Simulation summary

Compound & Symmetry & Case & lab value & Functional & Remark & Result \\
\hline
V8W3Al & R3m & - & - & r²SCAN & - & n(V 3d) per atom summed over filled states 4.0; mean energy of the filled vanadium 3d states measured from the Fermi level -1.59 eV; n(W 5d) per atom summed over filled states 5.0; mean energy of the filled tungsten 5d states measured from the Fermi level -2.07 eV; n(Al 3p) per atom summed over filled states 2.6; mean energy of the filled aluminum 3p states measured from the Fermi level -2.88 eV \\
CdCuMg2O4 & Pmm2 & - & - & HSE & - & calculated E$_{gap}$ 1.6 eV \\
AgCd$_{2}$GaTe$_{4}$ & I$\bar{4}$2m & - & - & r2SCAN and r2SCAN+rVV10 & signs depend on the cell's orientation & electronic part of the linear electro-optic coefficient r$_{41}$ 5.65 pm/V; electronic part of the linear electro-optic coefficient r$_{63}$ 5.63 pm/V \\
La & P6/mmm & - & - & r²SCAN & - & imaginary part of the interband dielectric function at 3 eV 7.4; imaginary part of the interband dielectric function at 5 eV 2.7 \\
HgIn$_{4}$P$_{4}$S & R3m & - & - & r2SCAN+rVV10 & - & G 29.8 GPa; E-modulus 78.1 GPa; Poisson ratio (ν) 0.31; calculated density 5.31 g cm⁻³; bulk modulus (K) 68.6 GPa; universal anisotropy index A^U 0.81 \\
Ta4MoSe9S & R3m & - & - & r2SCAN+rVV10 & - & main component V$_{zz}$ of the EFG tensor at Mo -8.29 ×10²¹ V/m²; asymmetry parameter η of the Mo EFG tensor 0.00; modulus of the molybdenum nuclear quadrupole coupling e²Qq/h 4.41 MHz; highest Mo NQR frequency 1.32 MHz; main component V$_{zz}$ of the EFG tensor at S -2.98 ×10²¹ V/m²; asymmetry parameter η of the S EFG tensor 0.00 \\
B$_{2}$CoGaO$_{6}$ & R$\bar{3}$ & - & - & r2SCAN+U & - & vibrational Helmholtz energy A$_{vib}$ at 50 K 108 meV atom⁻¹; vibrational Helmholtz energy A$_{vib}$ at 100 K 108 meV atom⁻¹; vibrational Helmholtz energy A$_{vib}$ at 200 K 104 meV atom⁻¹; vibrational Helmholtz energy A$_{vib}$ at 298 K 95 meV atom⁻¹; vibrational Helmholtz energy A$_{vib}$ at 600 K 40 meV atom⁻¹; vibrational Helmholtz energy A$_{vib}$ at 1000 K -82 meV atom⁻¹ \\
Nb3RuN4 & P-3m1 & - & - & GGA-PBEsol & without LO-TO splitting & highest optical phonon frequency at Γ 586 cm⁻¹ \\
C$_{4}$F$_{2}$LiN$_{4}$P & Pbcm & - & - & HSE & - & calculated E$_{gap}$ 7.4 eV \\
Y5GaAl2 & I4/mcm & - & - & r²SCAN & - & incompressibility 56 GPa \\
F-43m ZnS(100) on F-43m GaP(100), fit 2 & - & - & - & r2SCAN+rVV10 with dielectric-dependent hybrid r2SCAN band edges & this method missed its lab check & conduction-band offset (ZnS minus GaP) 0.74 eV \\
β-(In$_{x}$Ga$_{1-x}$)$_{2}$O$_{3}$ (x = 0.125)/β-(Al$_{x}$Ga$_{1-x}$)$_{2}$O$_{3}$ (x = 0.125) heterojunction, (010) orientation, at the in-plane lattice constant of β-In$_{0.25}$Ga$_{1.75}$O$_{3}$ & - & - & - & a dielectric-dependent hybrid + spin-orbit coupling & this method failed a lab check: barrier for holes & valence-band offset (β-In$_{0.25}$Ga$_{1.75}$O$_{3}$ minus β-Al$_{0.25}$Ga$_{1.75}$O$_{3}$) -0.104 eV \\
Be$_{2}$N$_{3}$P & Cmc2$_{1}$ & H interstitial defect (H$_\text{i}$) & - & r2SCAN with HSE06 band edges & - & trap level E$_{t}$ − E$_{v}$ (+/−) 4.04 eV; trap depth E$_{c}$ − E$_{t}$ (+/−) 2.28 eV \\
Mo$_{2}$O$_{7}$Y$_{2}$ & I4$_{1}$/a & - & - & HSE & - & calculated E$_{gap}$ 1.0 eV \\
BaC$_{4}$Mg$_{3}$O$_{12}$ & R32 & missing Mg atom (V$_\text{Mg}$) & - & r2SCAN with HSE06 band edges & further charges may be stable & zero-phonon line for electron capture in charge state -1 4.30 eV; Franck–Condon shift for electron capture at charge -1 1.55 eV; mean phonon energy ħω for electron capture at q = -1 97 meV; classical electron capture barrier for charge state -1 1.22 eV; photoluminescence peak energy for radiative recombination of a conduction-band electron with the defect in charge state -1 2.75 eV; free-to-bound emission linewidth at 300 K (electron capture in charge state -1) 0.94 eV \\
rock salt INa & - & - & formation enthalpy -287.8 kJ/mol (298 K) & r2SCANh & - & formation energy -1.5 eV/atom \\
Hg$_{5}$S$_{3}$Te$_{2}$ & R3m & - & - & GGA-PBEsol & - & incompressibility 50 GPa \\
C12H14Cl2N2O2 & C2/c & - & - & r2SCAN+rVV10 & - & n(N 2p) per atom summed over filled states 3.7; centre of gravity of the occupied N 2p states with respect to the top of the valence band -5.17 eV; n(Cl 3p) per atom summed over filled states 5.1; centre of gravity of the occupied Cl 3p states with respect to the top of the valence band -2.54 eV \\
In$_{0.6875}$Al$_{0.0625}$Ga$_{0.25}$As/InP heterojunction, (110) orientation, at the in-plane lattice constant of InP & - & - & - & HSE06 + spin-orbit coupling & - & conduction-band offset (InP minus In$_{0.6875}$Al$_{0.0625}$Ga$_{0.25}$As) 0.278 eV; valence-band offset (In$_{0.6875}$Al$_{0.0625}$Ga$_{0.25}$As minus InP) 0.475 eV; calculated energy gap of In$_{0.6875}$Al$_{0.0625}$Ga$_{0.25}$As 0.631 eV; calculated energy gap of InP 1.384 eV \\
BaMg$_{2}$Sb$_{2}$ & I4/mmm & (101)-oriented surface, terminated by half a layer of Ba, with Mg beneath, from the bulk band edges & - & HSE & - & surface electron affinity χ 2.0 eV \\
AgCs$_{2}$KO$_{2}$ & Pnnm & - & - & r2SCAN+rVV10 & - & conduction-band effective mass 0.69 m_e \\
FeCrWO6 & P42nm & - & - & r2SCAN+U & - & G 107 GPa; E-modulus 277 GPa \\
PtCuGa4 & P4/mmm & - & - & r²SCAN & - & bandwidth of hyperbolic dispersion 0.00 eV; mean interband ε″ (800–2500 nm) 35 \\
AlPSe$_{3}$ & R3 & 2D sheet, 1 monolayer & - & r2SCAN+D3(BJ) & - & energy of cleavage 0.3 J m⁻² \\
V$_{3}$Si(100)/BaS$_{3}$(001) & - & - & - & r2SCAN+rVV10 & - & shortest distance across the interface 2.30 Å; interface dipole barrier -0.65 eV \\
KDy(SO$_{4}$)$_{2}$·H$_{2}$O & P2$_{1}$/c & - & - & r²SCAN & 4f levels left out & E$_{hull}$ 0.0 meV atom⁻¹; calculated density 3.67 g cm⁻³ \\
α-MoO$_{4}$Zn & - & - & - & r²SCAN & - & conduction-band density-of-states effective mass 4.8 m_e; conduction band effective density of states N$_{c}$ at 300 K 2.6e+20 per cm³; E$_{CB2}$ − E$_{CB1}$ 0.02 eV; effective mass (holes) 14 m_e; valence-band density-of-states effective mass 11 m_e; valence band effective density of states N$_{v}$ at 300 K 9e+20 per cm³ \\
Y5Ru2Au & I4/mcm & - & - & r²SCAN & - & Fermi-level density of states g(E$_{F}$) in the presence of SOC 0.74 per eV per atom \\
Ba2Zr6BCl17 & I4/m & at 600 K & - & r2SCAN+rVV10 & - & percentage ratio of third-order to harmonic forces under classical thermal sampling 24; percentage contribution of four-phonon processes to the scattering of heat-carrying phonons 26; percentage of κ$_{lat}$ carried by phonon coherences 45 \\
α-BiB3O6 & C2 & holes & - & r2SCAN + spin-orbit coupling & - & thermoelectric power at 900 K and a carrier density of 1e+18 cm⁻³ 770 μV K⁻¹; thermoelectric power at 900 K and a carrier density of 1e+19 cm⁻³ 572 μV K⁻¹; thermoelectric power at 900 K and a carrier density of 1e+20 cm⁻³ 375 μV K⁻¹; thermoelectric power at 900 K and a carrier density of 1e+21 cm⁻³ 184 μV K⁻¹ \\
LiAlSi & F-43m & - & - & r²SCAN & - & G 61 GPa; E-modulus 141 GPa \\
BaCu$_{2}$S$_{2}$ & I4/mmm & +1.5% strain along the [110] axis, no transverse cell relaxation & unstrained BaCu2S2 (α, Pnma): band gap 2.3 eV & vdW-DF-cx & - & calculated E$_{gap}$ 0.4 eV \\